DFT results

Zn2GeSiN4 (space group I-42m) by r2SCAN meta-GGA => max. longitudinal piezo coefficient e 0.38 C/m², longitudinal piezoelectric d constant maximised over direction 1.2 pC/N, maximum shear piezoelectric coefficient d 2.3 pC/N, magnitude of the hydrostatic piezoelectric coefficient dh 0.0 pC/N, maximum longitudinal piezoelectric voltage coefficient 14.4 mV m/N, highest thickness coupling coefficient k_t² 0.4 %
ordered Ba0.25Sr0.75F2 (space group Pm-3m), strontium interstitial, defect formation energy minimized over growth conditions by r²SCAN with HSE06 band edges => charge-state +2 formation energy (EF at the VB maximum) -11.24 eV, charge-state 0 formation energy (EF at the VB maximum) 4.29 eV
W2CrAl (space group Immm) by r2SCAN meta-GGA => lightness (L*) 80, CIELAB red-green coordinate a* 0.00, b* 0.00, CIELAB chroma C* 0.00
Al7C3N3 (space group P63mc) by r2SCAN meta-GGA => mean atoms-in-molecules (AIM) basin volume for Al 4.1 Å3, mean atoms-in-molecules (AIM) basin volume for C 19.9 Å3, mean atoms-in-molecules (AIM) basin volume for N 18.5 Å3
RhAl3 (0001) surface (space group P63/mmc), 3.9 Å thick layer by r2SCAN meta-GGA => avg. NN distance rNN 2.472 Å, slab thickness between the outermost nuclei 2.487 Å, min. internuclear distance 2.457 Å
thallium tetrathiophosphate (space group Pnma) by PBE0 => heat of formation -0.49 eV atom⁻¹
PdAu2Zn (space group I-4m2) by r2SCAN meta-GGA => heat of formation -0.28 eV atom⁻¹
Li2In2Se3Te (space group C2) by r2SCAN meta-GGA => minimum optical phonon frequency ω_min at the Γ point (imaginary modes negative) 58.58 1/cm, direction-averaged optical dielectric constant 5.670, orientationally averaged refractive index in the long-wavelength limit 2.381
Rh2PtSb (space group Immm) by r2SCAN meta-GGA => dNN(Rh–Sb) 2.68 Å, dNN(Rh–Pt) 2.76 Å
Mo5B2As (space group I4/mcm) by r2SCAN meta-GGA => imaginary part of the interband dielectric function at 3 eV 13, imaginary part of the interband dielectric function at 5 eV 14
KLuW2O8 (space group C2/c) by r2SCAN meta-GGA => frequency of the most intense IR-active phonon 599 1/cm, band strength A of the most intense IR absorption 1875 km/mol, total IR intensity 11260 km/mol, highest polar longitudinal optical phonon frequency 944 1/cm
C5H7N3OS (space group P-1) by r²SCAN+rVV10 => effective mass of holes at an angle of 9° to [111] 2.8 mₑ, hole band mass in a direction inclined at 7° to [100] 9.3 mₑ, effective mass of holes at an angle of 7° to [01−1] 22 mₑ
Ni5CuSb2 (space group R-3m), 100% unlike-species pairs, R-3m ordering by r2SCAN meta-GGA => a 4.162 Å, unit-cell edge length c 20.47 Å, mass per unit volume 9.743 g/cm³, avg. NN distance rNN 2.536 Å
Li2GdDyF8 (space group I-4) by r2SCAN meta-GGA => mean atomic volume 12.1 Å³ per atom
AgTiO(AsO4) (space group C2/c), holes by HSE06+SOC (remark: The holes are so heavy that they may hop rather than move in bands, which the calculation assumes) => Seebeck coefficient at 300 K and a carrier concentration of 1e+18 cm⁻³ 748 μV K⁻¹, Seebeck coefficient at 300 K and a carrier concentration of 1e+19 cm⁻³ 550 μV K⁻¹, Seebeck coefficient at 300 K and a carrier concentration of 1e+20 cm⁻³ 352 μV K⁻¹, Seebeck coefficient at 300 K and a carrier concentration of 1e+21 cm⁻³ 156 μV K⁻¹
Hf2NiRuSb2 (001) surface (space group I-42d), Ru (out of NiRu) termination above Hf2Sb2 by r2SCAN meta-GGA => work function Φ 3.55 eV